r2SCAN, an upper bound gives RbTiF₅ [Imma] a polar well depth of 0.0 meV atom⁻¹ and a polarization switching barrier of 0.0 meV atom⁻¹.